Simulation summary

1. cubic Mn2PtSn intermetallic (#216): GGA-PBEsol (remark: not the ground state) net moment per formula unit 4.03 μB
2. orthorhombic lanthanum platinum germanide LaPtGe2 (#63): r²SCAN net moment per formula unit 0.00 μB